DFT results

Q: What does HSE06 hybrid DFT give for Ga at the Ti position in barium titanium fluoride BaTi2F10 (C2/c) (remark: further charges may be stable)?
A: The (+/-) charge transition level above the VBM is 2.00 eV and the (+/-) charge transition level below the CBM is 4.20 eV.

Task: estimate the r2SCAN+rVV10 with HSE06 band edges result for I on Te's site in Cu2ZrTe3 (C2/m) (site 4i at 0.42 0 0.64).
Answer: (+/0) charge transition level above the VBM 0.24 eV and donor ionization energy (+/0) 0.06 eV

Task: estimate the DD-RSH-CAM result for a H interstitial defect in ScPSe3S (P-1).
Answer: (+/-) charge transition level above the VBM 1.66 eV and (+/-) charge transition level below the CBM 0.69 eV

Q: What does HSE06 hybrid DFT give for a S vacancy in Sr2SiS4 (P21/m) (site 4f at 0.01 0.5 0.74) (remark: further charges may be stable; By its imaginary polar vibration the perfect crystal would distort at 0 K, and these numbers are for the undistorted form)?
A: The (2+/0) charge transition level above the VBM is 1.89 eV and the (2+/0) charge transition level below the CBM is 2.08 eV.

Task: estimate the HSE06 hybrid DFT result for a Zr self-interstitial in lutetium zirconium oxide Lu2ZrO5 (Cmcm).
Answer: (3+/2+) charge transition level above the VBM 4.07 eV, (3+/2+) charge transition level below the CBM 1.73 eV, (2+/+) charge transition level above the VBM 4.18 eV and (2+/+) charge transition level below the CBM 1.61 eV

Task: estimate the DD-RSH-CAM result for a H interstitial defect in CaAl2O4-II.
Answer: (+/-) charge transition level above the VBM 6.12 eV and (+/-) charge transition level below the CBM 2.41 eV

Task: estimate the r2SCAN meta-GGA result for Ti at the Si position complexed with Ge at the Si position in β-Si3N4 (P63/m).
Answer: acceptor ionization energy (0/-) 3.23 eV

Q: What does r2SCAN with HSE06 band edges give for a F antisite on the O site in NaVO2F2 (P21) (site 2a at 0.41 0.51 0.86) (remark: further charges may be stable; Its formation energy is below zero at every Fermi level, so either the crystal takes up this defect in bulk, or a competing phase that would limit it isn't listed)?
A: The (+/0) charge transition level above the VBM is 2.61 eV and the donor ionization energy (+/0) is 1.26 eV.

Q: What does DD-RSH-CAM give for Ca on Pr's site in Pr2(HPO3)3·H2O (P21/c) (site 4e at 0.09 0.21 0.46) (remark: further charges may be stable; 4f levels left out)?
A: The acceptor ionization energy (0/-) is 2.36 eV and the (0/-) charge transition level below the CBM is 7.45 eV.

Q: What does r2SCAN+rVV10 with HSE06 band edges give for Se on Sb's site in orthorhombic Sb2Se3 (Pnma) (site 4c at 0.03 0.25 0.17) (remark: further charges may be stable)?
A: The (+/-) charge transition level above the VBM is 0.49 eV and the (+/-) charge transition level below the CBM is 0.92 eV.

Task: estimate the r2SCAN+rVV10 with HSE06 band edges result for Li at the Sr position in strontium gallium aluminum selenide Sr2GaAlSe5 (Cmc21) (site 4a at 0 0.12 0) (remark: further charges may be stable).
Answer: acceptor ionization energy (0/-) 0.53 eV and (0/-) charge transition level below the CBM 1.74 eV

Q: What does r2SCAN with HSE06 band edges give for N on O's site in ZnSe2O5 (Pbcn) (site 4c at 0 0.43 0.25)?
A: The acceptor ionization energy (0/-) is 1.30 eV and the (0/-) charge transition level below the CBM is 3.10 eV.

Q: What does DD-RSH-CAM give for Mg vacancy in Mg2Cd2TeSe3 (C2) (remark: further charges may be stable)?
A: The (-/2-) charge transition level above the VBM is 1.54 eV and the (-/2-) charge transition level below the CBM is 1.47 eV.

Task: estimate the HSE06 hybrid DFT result for a Si self-interstitial in SnSiSe3 (P21/c) (remark: further charges may be stable).
Answer: (2+/0) charge transition level above the VBM 0.97 eV and (2+/0) charge transition level below the CBM 1.24 eV

Q: What does HSE06 hybrid DFT give for B at the C position in magnesium carbide Mg2C (Fm-3m)?
A: The (+/0) charge transition level above the VBM is 0.25 eV, the donor ionization energy (+/0) is 1.15 eV, the acceptor ionization energy (0/-) is 0.60 eV and the (0/-) charge transition level below the CBM is 0.80 eV.

Task: estimate the r2SCAN with HSE06 band edges result for F on O's site in HfAs2O7 (P21/c) (site 4e at 0.46 0.07 0.36).
Answer: (+/-) charge transition level above the VBM 3.22 eV and (+/-) charge transition level below the CBM 3.03 eV

Q: What does r2SCAN meta-GGA give for a H interstitial defect complexed with a Ge vacancy in zincblende Si0.5Ge0.5 (F-43m) (an ordered alloy) (remark: v_Ge–H_i(0) can rearrange into a lower defect; v_Ge–H_i(-1) can rearrange into a lower defect)?
A: The acceptor ionization energy (0/-) is 0.30 eV.

Q: What does r2SCAN with HSE06 band edges give for Al at the Zn position in zinc beryllium sulfide Zn3BeS4 (I-42m) (site 4d at 0 0.5 0.25) (remark: further charges may be stable)?
A: The (+/-) charge transition level above the VBM is 3.57 eV and the (+/-) charge transition level below the CBM is 0.43 eV.

Q: What does r2SCAN with HSE06 band edges give for Mg at the La position in alpha-LaB3O6 (remark: further charges may be stable)?
A: The acceptor ionization energy (0/-) is 1.69 eV and the (0/-) charge transition level below the CBM is 5.70 eV.

Task: estimate the r2SCAN with HSE06 band edges result for W at the U position in uranium oxide UO3 (Pm-3m) (remark: The perfect crystal gains by a distortion that a defect or a carrier set off in another calculation, so it is probably unstable at 0 K, and these numbers are for the undistorted form).
Answer: (3+/2+) charge transition level above the VBM 0.95 eV, (3+/2+) charge transition level below the CBM 2.29 eV, (2+/+) charge transition level above the VBM 0.96 eV, (2+/+) charge transition level below the CBM 2.28 eV, (+/0) charge transition level above the VBM 1.04 eV and donor ionization energy (+/0) 2.20 eV

Q: What does DD-RSH-CAM give for F vacancy in KBOF2 (P21/c) (site 4e at 0.49 0.65 0.07) (remark: further charges may be stable)?
A: The (+/0) charge transition level above the VBM is 8.88 eV, the donor ionization energy (+/0) is 3.16 eV, the acceptor ionization energy (0/-) is 10.06 eV and the (0/-) charge transition level below the CBM is 1.99 eV.

Task: estimate the r2SCAN meta-GGA result for Mg at the Cu position complexed with Cl at the O position in cuprite (Cu2O) (remark: Cl_O–Mg_Cu can rearrange into a lower defect).
Answer: (2+/+) charge transition level above the VBM -0.46 eV

Task: estimate the r2SCAN+rVV10 with HSE06 band edges result for Co at the In position in In2TeSe2 (I41md).
Answer: acceptor ionization energy (0/-) 0.73 eV and (0/-) charge transition level below the CBM 1.47 eV

Q: What does HSE06 hybrid DFT give for a Te antisite on the In site in In2Te2Se (Cc) (site 4a at 0.05 0.26 0.51)?
A: The (3+/2+) charge transition level above the VBM is 0.02 eV, the (3+/2+) charge transition level below the CBM is 1.67 eV, the (2+/+) charge transition level above the VBM is 0.11 eV, the (2+/+) charge transition level below the CBM is 1.57 eV, the (+/0) charge transition level above the VBM is 0.62 eV and the donor ionization energy (+/0) is 1.06 eV.

Q: What does HSE06 hybrid DFT give for Cl at the O position in ordered Hf0.25Zr0.75O2 (I-42m) (site 8i at 0.25 0.25 0.85)?
A: The (+/-) charge transition level above the VBM is 5.03 eV and the (+/-) charge transition level below the CBM is 0.81 eV.

Task: estimate the HSE06 hybrid DFT result for a H interstitial defect in yttrium vanadium oxide YVO4 (Cmcm).
Answer: (+/0) charge transition level above the VBM 3.22 eV and donor ionization energy (+/0) 1.66 eV

Task: estimate the DD-RSH-CAM result for Li on Sr's site in Sr2In2O5 (C2/m) (remark: further charges may be stable).
Answer: acceptor ionization energy (0/-) 1.77 eV and (0/-) charge transition level below the CBM 2.41 eV

Task: estimate the r2SCAN+rVV10 with HSE06 band edges result for Nb at the vanadium position in α-V2O5 (Pmmn) (remark: further charges may be stable).
Answer: (3+/0) charge transition level above the VBM 0.83 eV and (3+/0) charge transition level below the CBM 2.43 eV

Q: What does HSE06 hybrid DFT give for a C interstitial defect in Y40O60 glass (at.%) (mean over sites) (remark: this method failed its lab check; a learned potential made the glass)?
A: The (+/-) charge transition level above the VBM is 3.44 eV, the (+/-) charge transition level below the CBM is 1.71 eV, the (2-/4-) charge transition level above the VBM is 4.10 eV, the (2-/4-) charge transition level below the CBM is 1.05 eV, the (2+/-) charge transition level above the VBM is 3.55 eV and the (2+/-) charge transition level below the CBM is 1.61 eV.

Task: estimate the HSE06 hybrid DFT result for Hf at the Ga position complexed with C at the O position in monoclinic Ga2O3.
Answer: (+/-) charge transition level above the VBM 3.22 eV and (+/-) charge transition level below the CBM 0.96 eV

Task: estimate the DD-RSH-CAM result for a H vacancy in rocksalt LiH.
Answer: (+/0) charge transition level above the VBM 3.42 eV, donor ionization energy (+/0) 1.67 eV, acceptor ionization energy (0/-) 4.59 eV and (0/-) charge transition level below the CBM 0.50 eV

Task: estimate the HSE06 hybrid DFT result for a H interstitial defect in Cd3(AsO4)2 (P21/c).
Answer: (+/0) charge transition level above the VBM 3.47 eV and donor ionization energy (+/0) 0.04 eV